First-principles data

r²SCAN+rVV10 gives BaNiGa in No. 12 an average partial charge on barium by Bader partitioning of 1.00 e, an average partial charge on nickel by Bader partitioning of -0.52 e and an average partial charge on gallium by Bader partitioning of -0.48 e.
r²SCAN+rVV10 gives FeRuS2 in No. 115 an average partial charge on iron by Bader partitioning of 0.81 e, an average partial charge on ruthenium by Bader partitioning of 0.38 e and an average partial charge on sulfur by Bader partitioning of -0.60 e.
r2SCAN predicts that zirconyl sulfate in No. 15 has an average partial charge on zirconium by Bader partitioning of 2.74 e, an average partial charge on sulfur by Bader partitioning of 4.15 e and an average partial charge on oxygen by Bader partitioning of -1.38 e.
r2SCAN predicts that Zr2AuAl in No. 123 has an average partial charge on zirconium by Bader partitioning of 1.05 e, an average partial charge on gold by Bader partitioning of -1.30 e and an average partial charge on aluminum by Bader partitioning of -0.81 e.
r2SCAN predicts that CaNi2Rh3 in P6/mmm has an average partial charge on calcium by Bader partitioning of 1.42 e, an average partial charge on nickel by Bader partitioning of -0.03 e and an average partial charge on rhodium by Bader partitioning of -0.45 e.
r²SCAN+rVV10 gives SrPbSnBr6 in No. 102 an average partial charge on strontium by Bader partitioning of 1.60 e, an average partial charge on lead by Bader partitioning of 1.23 e, an average partial charge on tin by Bader partitioning of 1.24 e and an average partial charge on bromine by Bader partitioning of -0.68 e.
r²SCAN+rVV10 predicts that Fr3H2Br in P-3m1 has an average partial charge on francium by Bader partitioning of 0.79 e, an average partial charge on hydrogen by Bader partitioning of -0.76 e and an average partial charge on bromine by Bader partitioning of -0.83 e.
r2SCAN predicts that Sr2Pt4AgSn3 in No. 115 has an average partial charge on strontium by Bader partitioning of 1.46 e, an average partial charge on platinum by Bader partitioning of -1.13 e, an average partial charge on silver by Bader partitioning of -0.05 e and an average partial charge on tin by Bader partitioning of 0.55 e.
r2SCAN predicts that YNi6Si4 in P-6m2 has an average partial charge on yttrium by Bader partitioning of 1.71 e, an average partial charge on nickel by Bader partitioning of -0.39 e and an average partial charge on silicon by Bader partitioning of 0.16 e.
r²SCAN+rVV10 predicts that RbNaCa2I6 in No. 146 has an average partial charge on rubidium by Bader partitioning of 0.83 e, an average partial charge on sodium by Bader partitioning of 0.88 e, an average partial charge on calcium by Bader partitioning of 1.53 e and an average partial charge on iodine by Bader partitioning of -0.80 e.
r2SCAN gives Tl3MnCr3Se8 in No. 166 an average partial charge on thallium by Bader partitioning of 0.59 e, an average partial charge on manganese by Bader partitioning of 1.19 e, an average partial charge on chromium by Bader partitioning of 1.27 e and an average partial charge on selenium by Bader partitioning of -0.84 e.
r²SCAN+rVV10 predicts that RbAcSnSe3 in No. 11 has an average partial charge on rubidium by Bader partitioning of 0.82 e, an average partial charge on actinium by Bader partitioning of 1.99 e, an average partial charge on tin by Bader partitioning of 0.72 e and an average partial charge on selenium by Bader partitioning of -1.17 e.
r2SCAN gives LaScNi2 in Amm2 an average partial charge on lanthanum by Bader partitioning of 1.09 e, an average partial charge on scandium by Bader partitioning of 1.45 e and an average partial charge on nickel by Bader partitioning of -1.27 e.
r²SCAN+U predicts that Rb2UBr6 in Fm-3m has an average partial charge on rubidium by Bader partitioning of 0.89 e, an average partial charge on uranium by Bader partitioning of 2.23 e and an average partial charge on bromine by Bader partitioning of -0.67 e.
r²SCAN+rVV10 gives CaAu2GeS4 in No. 23 an average partial charge on calcium by Bader partitioning of 1.56 e, an average partial charge on gold by Bader partitioning of 0.09 e, an average partial charge on germanium by Bader partitioning of 1.36 e and an average partial charge on sulfur by Bader partitioning of -0.78 e.
r2SCAN gives Zr5Ga2Bi in I4/mcm an average partial charge on zirconium by Bader partitioning of 0.98 e, an average partial charge on gallium by Bader partitioning of -1.59 e and an average partial charge on bismuth by Bader partitioning of -1.72 e.